Simulation summary

β-barium metaphosphate, neutral barium-site vacancy (VBa), Ba-rich
functional: DFT-r2SCAN
E_f: 12.84 eV